Simulation summary

r2SCAN+rVV10 gives BaSrMgSbP [Cmc2₁, No. 36] an ω_max of 316 cm^-1, a highest Γ-point LO phonon wavenumber of 316 cm^-1, an average phonon frequency of 146 cm^-1, a θ_D (from mean phonon frequency) of 279 K, a largest phonon DOS gap of 7 cm^-1 and a zero-point energy (ZPE) of 27.1 meV/atom. DFT (r2SCAN) predicts that AgCu₂PS₄ [I4̄2m, No. 121] has an ω_max of 508 cm^-1, a highest Γ-point LO phonon wavenumber of 506 cm^-1, an average phonon frequency of 217 cm^-1, a θ_D (from mean phonon frequency) of 416 K, a largest phonon DOS gap of 92 cm^-1 and a zero-point energy (ZPE) of 40.3 meV/atom. r2SCAN+rVV10 gives In₄Sb₃As [P4̄3m, No. 215] (remark: may be too low, without LO-TO splitting) an ω_max of 206 cm^-1. r2SCAN+rVV10 gives ScCl₃ (scandium chloride) [R3̄, No. 148] an ω_max of 398 cm^-1, a highest Γ-point LO phonon wavenumber of 397 cm^-1, an average phonon frequency of 191 cm^-1, a θ_D (from mean phonon frequency) of 367 K, a largest phonon DOS gap of 17 cm^-1 and a zero-point energy (ZPE) of 35.6 meV/atom. DFT (r2SCAN) predicts that orthorhombic Cr₃C₂ has an ω_max of 732 cm^-1, an average phonon frequency of 379 cm^-1, a θ_D (from mean phonon frequency) of 728 K, a largest phonon DOS gap of 19 cm^-1, a zero-point energy (ZPE) of 70.5 meV/atom and a c_V(298 K) of 0.520 J/g·K. DFT (r2SCAN) gives antiperovskite Ca3BiN [Pm-3m] an ω_max of 462 cm^-1, a highest Γ-point LO phonon wavenumber of 408 cm^-1, an average phonon frequency of 195 cm^-1, a θ_D (from mean phonon frequency) of 374 K, a largest phonon DOS gap of 0 cm^-1 and a zero-point energy (ZPE) of 36.3 meV/atom. DFT (r2SCAN) predicts that Ba3Rh2ZrO9 [P63/mmc] (remark: may be too low, without LO-TO splitting) has an ω_max of 788 cm^-1. DFT (r2SCAN) predicts that Ni₅Al₃ intermetallic [Cmmm, No. 65] has an ω_max of 418 cm^-1, an average phonon frequency of 240 cm^-1, a θ_D (from mean phonon frequency) of 461 K, a largest phonon DOS gap of 28 cm^-1, a zero-point energy (ZPE) of 44.7 meV/atom and a c_V(298 K) of 0.472 J/g·K. DFT (r2SCAN) gives CaAl2SiN4 [Pmn21] an ω_max of 971 cm^-1, a highest Γ-point LO phonon wavenumber of 971 cm^-1, an average phonon frequency of 499 cm^-1, a θ_D (from mean phonon frequency) of 957 K, a largest phonon DOS gap of 0 cm^-1 and a zero-point energy (ZPE) of 92.8 meV/atom. r2SCAN+rVV10 gives Cu₂MnSnTe₃S [Cm, No. 8] (remark: may be too low, without LO-TO splitting) an ω_max of 302 cm^-1. DFT (r2SCAN) predicts that CoAsS [P2₁3, No. 198] has an ω_max of 404 cm^-1, an average phonon frequency of 268 cm^-1, a θ_D (from mean phonon frequency) of 514 K, a largest phonon DOS gap of 19 cm^-1, a zero-point energy (ZPE) of 49.8 meV/atom and a c_V(298 K) of 0.390 J/g·K. r2SCAN+rVV10 gives Cu₂ZnSnTe₂Se₂ [C2, No. 5] (remark: may be too low, without LO-TO splitting) an ω_max of 230 cm^-1. DFT (r2SCAN) gives Cu₃VSe₄ (copper vanadium selenide) [P4̄3m, No. 215] an ω_max of 359 cm^-1, a highest Γ-point LO phonon wavenumber of 353 cm^-1, an average phonon frequency of 175 cm^-1, a θ_D (from mean phonon frequency) of 335 K, a largest phonon DOS gap of 108 cm^-1 and a zero-point energy (ZPE) of 32.5 meV/atom. DFT (r2SCAN) predicts that Cu₂CdSiTeSe₃ [Cm, No. 8] has an ω_max of 405 cm^-1, a highest Γ-point LO phonon wavenumber of 405 cm^-1, an average phonon frequency of 156 cm^-1, a θ_D (from mean phonon frequency) of 299 K, a largest phonon DOS gap of 154 cm^-1 and a zero-point energy (ZPE) of 29.0 meV/atom. DFT (r2SCAN) predicts that LaIrIn₅ intermetallic [P4/mmm, No. 123] has an ω_max of 183 cm^-1, an average phonon frequency of 108 cm^-1, a θ_D (from mean phonon frequency) of 206 K, a largest phonon DOS gap of 0 cm^-1, a zero-point energy (ZPE) of 20.0 meV/atom and a c_V(298 K) of 0.188 J/g·K. DFT (r2SCAN) predicts that CuAsO3 [R-3] (remark: has imaginary modes; may be too low, without LO-TO splitting) has an ω_max of 674 cm^-1. r2SCAN+rVV10 gives SnGe₃S₄ [Pm, No. 6] an ω_max of 334 cm^-1, a highest Γ-point LO phonon wavenumber of 334 cm^-1, an average phonon frequency of 172 cm^-1, a θ_D (from mean phonon frequency) of 330 K, a largest phonon DOS gap of 45 cm^-1 and a zero-point energy (ZPE) of 32.0 meV/atom. Experiment gives Pt (Fm-3m) a Debye temperature of 230 K (moderate-temperature value). DFT (r2SCAN) predicts that face-centered cubic Pt has an ω_max of 192 cm^-1, an average phonon frequency of 117 cm^-1, a θ_D (from mean phonon frequency) of 224 K, a largest phonon DOS gap of 0 cm^-1, a zero-point energy (ZPE) of 21.7 meV/atom and a c_V(298 K) of 0.124 J/g·K. r2SCAN+rVV10 predicts that VW₄Se₁₀ (vanadium tungsten selenide) [R3m, No. 160] (remark: may be too low, without LO-TO splitting) has an ω_max of 362 cm^-1. r2SCAN+rVV10 gives Ag₃SbTe₄ [Pmn2₁, No. 31] (remark: may be too low, without LO-TO splitting) an ω_max of 187 cm^-1. DFT (r2SCAN) predicts that SrLaMgRuO₆ [Pc, No. 7] has an ω_max of 738 cm^-1, an average phonon frequency of 331 cm^-1, a θ_D (from mean phonon frequency) of 635 K, a largest phonon DOS gap of 50 cm^-1, a zero-point energy (ZPE) of 61.6 meV/atom and a c_V(298 K) of 0.440 J/g·K. r2SCAN+rVV10 gives Ca₂CdSb₂ (calcium cadmium antimonide) [Pnma, No. 62] an ω_max of 238 cm^-1, a highest Γ-point LO phonon wavenumber of 238 cm^-1, an average phonon frequency of 121 cm^-1, a θ_D (from mean phonon frequency) of 233 K, a largest phonon DOS gap of 0 cm^-1 and a zero-point energy (ZPE) of 22.5 meV/atom. r2SCAN+rVV10 gives GeTeSe [P21/m] (remark: may be too low, without LO-TO splitting) an ω_max of 234 cm^-1. DFT (r2SCAN) predicts that BaMg₂(AsO₄)₂ [R3̄, No. 148] has an ω_max of 914 cm^-1, a highest Γ-point LO phonon wavenumber of 914 cm^-1, an average phonon frequency of 397 cm^-1, a θ_D (from mean phonon frequency) of 762 K, a largest phonon DOS gap of 247 cm^-1 and a zero-point energy (ZPE) of 73.8 meV/atom.